First-principles data

PET-MAD-S 1.6+D3(BJ) (machine-learned potential) predicts that CI5NS2 (P-1) (remark: doubtful: it relaxed to a cell whose proportions differ from the given one's by over 8%) has a unit-cell volume of 676.7 Å³ and a number of formula units Z of 2.

DFT-r2SCAN predicts that silver gallium ditelluride (I-42d) has a unit cell volume (Z = 4) of 491.2 Å³.

DFT (LDA) gives Li9NO3 (Pm-3m) a unit cell volume of 99.93 Å³ and a number of atoms in the cell of 13.

MACE-MPA-0 (machine-learned potential) predicts that RuAl5 (P-3m1) has a unit cell volume of 93.97 Å³ and a number of formula units Z of 1.

HSE03 gives ScIr3B2 (P6/mmm) a volume of the conventional unit cell of 76.47 Å³ and a number of atoms in the cell of 6.

N12 predicts that B4Cr2InTa (Pmmm) has a conventional cell volume of 81.44 Å³ and a number of atoms in the cell of 8.

DFT-r2SCAN gives η-Co3Mo3N a unit cell volume of 1336 Å³ and a number of formula units Z of 16.

DFT (LDA) predicts that WMo3S8 (Imm2) has a cell volume V of 406.6 Å³, a number of formula units Z of 2 and a volume per atom of 16.94 Å³.

r2SCAN+D4 gives mercury(II) metavanadate (C2/m) a volume of the conventional unit cell (Z = 2) of 219.4 Å³.

DFT-r2SCAN predicts that AgAu3Sn4Sr2 (P-4m2) has a unit-cell volume of 251.6 Å³ and a number of atoms in the cell of 10.

DFT-r2SCAN gives F10Lu2Zr (C2/m) a unit cell volume of 455.8 Å³, a number of atoms in the cell of 26 and a volume per atom of 17.53 Å³.

DFT-PBEsol gives Ag2BeO4Pb (I-4) a cell volume V of 213.0 Å³, a number of atoms in the cell of 16 and a volume per atom of 13.31 Å³.